DFT results

LaCu<sub>2</sub>BiO<sub>2</sub>Se<sub>2</sub> [P4mm] by PBEsol (remark: without LO-TO splitting) -> highest phonon wavenumber at q = 0 (without LO–TO splitting) 423 cm-1
Sr<sub>6</sub>PS<sub>2</sub>Br<sub>3</sub> [C2/m] by r2SCAN+rVV10 -> Im ε<sub>inter</sub> at ħω = 0.5 eV 0.86, Im ε<sub>inter</sub> at ħω = 0.75 eV 0.70, Im ε<sub>inter</sub> at ħω = 1 eV 0.94, Im ε<sub>inter</sub> at ħω = 1.25 eV 0.73, Im ε<sub>inter</sub> at ħω = 1.5 eV 0.42, Im ε<sub>inter</sub> at ħω = 2 eV 0.28
Ni<sub>2</sub>Te<sub>3</sub>O<sub>8</sub> [C2/c], at 300 kelvin by r2SCAN+U -> lattice component of thermal conductivity (κ<sub>l</sub>) 3.7 W m-1 K-1, k<sub>L</sub> (no isotope scattering) 3.7 W m-1 K-1, phonon thermal conductivity for a grain size of 100 nm 2.6 W m-1 K-1, lattice thermal diffusivity (D<sub>lat</sub>) 1.6 mm²/s, heat capacity at constant volume (C<sub>v</sub>) 2.27 MJ/(m³ K), mode-heat-capacity-weighted average anharmonic linewidth as a percentage of frequency 2.2
α′-Ag<sub>3</sub>In [Pm-3m], [001], [110] shear strain component = +2.25% by PBEsol -> lowest Γ-point phonon frequency excluding acoustic modes (imaginary reported as negative) 96.14 cm-1
cerium tungsten oxide (Ce<sub>2</sub>W<sub>3</sub>O<sub>12</sub>) [C2/c] by r2SCAN+U -> mean Bader effective charge Q<sub>B</sub> of Ce 2.30 e, mean Bader effective charge Q<sub>B</sub> of W 3.08 e, mean Bader effective charge Q<sub>B</sub> of O -1.15 e
LaCuAl2Ga [I4mm], -3% biaxial strain in the (001) plane by rMS-RPBEl -> density of states within about 0.2 eV of the Fermi energy 0.252 states/eV per atom, strain energy 14.67 meV atom⁻¹, mean biaxial stress (tension positive) -4.159 GPa
Sr-Cu-Sn compound SrCu<sub>6</sub>Sn<sub>6</sub> [Immm] by r2SCAN -> plasma energy 4.83 eV, rms Fermi velocity ⟨v_F²⟩^(1/2) 7.50 ×10⁵ m/s, bulk resistivity × electron mean free path 16.8 ×10⁻¹⁶ Ω m², lowest free-carrier plasma energy 4.06 eV, plasma frequency along the direction where it is highest 5.18 eV, ρ<sub>0λ</sub> along the best axis 14.4 ×10⁻¹⁶ Ω m²
lanthanum niobium oxide (LaNbO<sub>4</sub>) [I4<sub>1</sub>/a], lanthanum on the niobium site (LaNb) by r2SCAN with HSE06 band edges (remark: further charges may be stable) -> zero-phonon line for electron capture in charge state -1 4.39 eV
Nb-Ru compound Nb<sub>2</sub>Ru [P-3m1], under an applied pressure of 6 GPa by LDA -> mean atomic volume 15.5 Å3/atom
Sc-Mg-Ag compound Sc<sub>4</sub>MgAg<sub>3</sub> [Pmmm] by r2SCAN -> Im ε<sub>inter</sub> at ħω = 0.5 eV 81, Im ε<sub>inter</sub> at ħω = 0.75 eV 30, Im ε<sub>inter</sub> at ħω = 1 eV 18, Im ε<sub>inter</sub> at ħω = 1.25 eV 14, Im ε<sub>inter</sub> at ħω = 1.5 eV 12, Im ε<sub>inter</sub> at ħω = 2 eV 10
calcium zirconium titanium oxide (Ca<sub>2</sub>ZrTiO<sub>6</sub>) [P2<sub>1</sub>/c] by r2SCAN -> shear modulus μ 100 GPa, E 253 GPa, Poisson's ratio ν 0.26, ρ<sub>calc</sub> 4.36 g/cm^3, bulk modulus of elasticity 176 GPa, universal anisotropic index 0.07
Si2SeS3 [Cm] by r2SCAN+rVV10 -> E<sub>form</sub> -0.68 eV per atom
a-As<sub>11</sub>Sb<sub>17</sub>Se<sub>61</sub>S<sub>11</sub> (at.%) by r2SCAN+rVV10 (remark: a learned potential made the glass) -> average Born effective charge of As 2.03 e, average Born effective charge of S -1.52 e, average Born effective charge of Sb 3.03 e, average Born effective charge of Se -0.96 e
C<sub>16</sub>H<sub>18</sub>NO<sub>3</sub>P [P-1] by r2SCAN + SOC -> spin splitting ΔE<sub>VB</sub> 0.00 meV, linear-in-k valence-band spin-splitting parameter 0.00 eV Å, SOC-induced conduction-band spin splitting 0.00 meV, spin-splitting strength α in the conduction band 0.00 eV Å
magnesium zirconium oxide (MgZrO<sub>3</sub>) [Pnma] by r2SCAN -> shear modulus μ 91.9 GPa, E 235 GPa, Poisson's ratio ν 0.28, ρ<sub>calc</sub> 4.74 g/cm^3, bulk modulus of elasticity 174 GPa, universal anisotropic index 0.10
Sc-Ir-Zn compound Sc<sub>4</sub>Ir<sub>3</sub>Zn [I4/mmm], (112)-oriented surface by r2SCAN -> surface energy γ 1.83 J/m^2
rubidium europium iodide (RbEu<sub>2</sub>I<sub>5</sub>) [P2<sub>1</sub>/c] by r2SCAN+rVV10 -> average Bader volume per Rb atom 29.3 Å³, average Bader volume per Eu atom 22.3 Å³, average Bader volume per I atom 48.0 Å³
a-HfO<sub>2</sub>–SiO<sub>2</sub> (68 mol% HfO<sub>2</sub>, 32 mol% SiO<sub>2</sub>) by r2SCAN+rVV10 (remark: a learned potential made the glass) -> volumetric mass density 7.029 g/cm^3, E 118.609 GPa, mean cationic coordination number ⟨CN⟩ 5.502, average nearest-neighbor bond length 1.988 angstrom, formation energy E<sub>f</sub> -3.448 eV per atom
Mg-Pt-Zn compound Mg<sub>3</sub>PtZn [Pmmn] by r2SCAN -> maximum ρλ over the transport axes 12.3 ×10⁻¹⁶ Ω m²
TeSe [C2/m] by r2SCAN+rVV10 -> shear modulus μ 12 GPa, E 33 GPa
Ba<sub>3</sub>Ge<sub>6</sub>O<sub>12</sub>N<sub>2</sub> [P-3], at 300 kelvin by r2SCAN -> frequency at which the normalised accumulated lattice thermal conductivity reaches 50% 41 cm-1, frequency at which the normalised accumulated lattice thermal conductivity reaches 90% 231 cm-1
Ba3Sr2Mg2 [R-3m] by r2SCAN -> total magnetic moment per atom 0.00 Bohr magnetons per atom
Na<sub>2</sub>AgAsSe<sub>4</sub> [I-4] by r2SCAN+D3(BJ) -> mean atomic volume 25.6 Å3/atom
a-TiO<sub>2</sub>–La<sub>2</sub>O<sub>3</sub>–TeO<sub>2</sub> (23.7 mol% TiO<sub>2</sub>, 3.1 mol% La<sub>2</sub>O<sub>3</sub>, 73.2 mol% TeO<sub>2</sub>) by r2SCAN+rVV10 (remark: a learned potential made the glass) -> volumetric mass density 5.177 g/cm^3, E 50.647 GPa, mean cationic coordination number ⟨CN⟩ 4.567, average nearest-neighbor bond length 2.001 angstrom, formation energy E<sub>f</sub> -1.759 eV per atom
europium germanide (EuGe<sub>2</sub>) [I4/mmm] by PET-OMat-S (machine-learned potential) -> lowest Γ-point phonon frequency excluding acoustic modes (imaginary reported as negative) 97.78 cm-1
barium bismuth iridium oxide (Ba<sub>2</sub>BiIrO<sub>6</sub>) [Fm-3m] by r2SCAN -> L* 58, CIELAB a* -3, CIELAB yellow-blue coordinate b* -7, C* 8
I4/mmm VNi3(001) on Pbca HfO2(001) by r2SCAN+rVV10 with HSE06 band edges (remark: this method failed a lab check: a barrier's change between two metals on one substrate) -> n-type SBH 1.77 eV, p-type SBH 4.24 eV
glaserite-type K<sub>3</sub>ScV<sub>2</sub>O<sub>8</sub> by r2SCAN shifted to the HSE06 gap -> ordinary-ray index of refraction at a wavelength of 589 nm 1.89, refractive index along the c axis at 589 nm 1.96
Ce<sub>3</sub>CI<sub>5</sub> [P-1] by r2SCAN+U shifted to the HSE06 gap -> calculated absorption onset energy minus bandgap 0.12 eV, direct optical absorption coefficient α at λ = 589 nm 13 per μm, photovoltaic efficiency limit of a 0.5 μm film from direct optical transitions 18.5 %
ordered YTe<sub>0.75</sub>S<sub>0.25</sub> [Cmmm] by r2SCAN+rVV10 -> optical reflectivity R at 450 nm 23 %, optical reflectivity R at 550 nm 33 %, optical reflectivity R at 633 nm 45 %, optical reflectivity R at 650 nm 46 %
huntite-type DyAl<sub>3</sub>(BO<sub>3</sub>)<sub>4</sub>, n-type carriers by HSE06 -> peak τ-scaled power factor σS²/τ at 300 K 13 ×10¹⁰ W/(m K² s), peak τ-scaled power factor σS²/τ at 600 K 20 ×10¹⁰ W/(m K² s), peak τ-scaled power factor σS²/τ at 900 K 19 ×10¹⁰ W/(m K² s)
lanthanum silver tungsten oxide (LaAgW<sub>2</sub>O<sub>8</sub>) [C2/m] by r2SCAN (remark: has imaginary modes; without LO-TO splitting) -> highest phonon wavenumber at q = 0 (without LO–TO splitting) 936 cm-1